ScGeSbTe4 [Pnma] | phonons at Γ and the response to a field (r2SCAN) | low-frequency dielectric constant used as input to AMSET 26.0 | effective polar optical phonon energy 10 meV
Mg3Hg2Se5 [I-4m2] | phonons at Γ and the response to a field (r2SCAN+rVV10) | low-frequency dielectric constant used as input to AMSET 11.5 | effective polar optical phonon energy 19 meV
Cd2Ge2As3P [C2] | phonons at Γ and the response to a field (r2SCAN+rVV10) | low-frequency dielectric constant used as input to AMSET 15.6 | effective polar optical phonon energy 28 meV
wurtzite CdS | phonons at Γ and the response to a field (r2SCAN+rVV10) | low-frequency dielectric constant used as input to AMSET 8.7 | effective polar optical phonon energy 37 meV
Si2TeS [P21], temperature: 900, bands: hse06, carriers: holes, doping: 19 | phonons at Γ and the response to a field (r2SCAN+rVV10) | low-frequency dielectric constant used as input to AMSET 11.2 | effective polar optical phonon energy 18 meV